ZrIrIn in #189
functional: DFT-r2SCAN
electric field gradient Vzz at Zr: -3.97 ×10²¹ V/m²
asymmetry parameter of the electric field gradient at Zr: 0.71
absolute value of the nuclear quadrupole coupling constant of zirconium: 16.9 MHz
highest nuclear quadrupole resonance frequency of zirconium: 4.69 MHz
electric field gradient Vzz at In: 10.1 ×10²¹ V/m²
asymmetry parameter of the electric field gradient at In: 0.35

Ba₂SrRhO₆ in #12
functional: DFT-r2SCAN
electric field gradient Vzz at Ba: -3.93 ×10²¹ V/m²
asymmetry parameter of the electric field gradient at Ba: 0.90
absolute value of the nuclear quadrupole coupling constant of barium: 22.4 MHz
highest nuclear quadrupole resonance frequency of barium: 12.6 MHz
electric field gradient Vzz at Sr: -2.01 ×10²¹ V/m²
asymmetry parameter of the electric field gradient at Sr: 0.57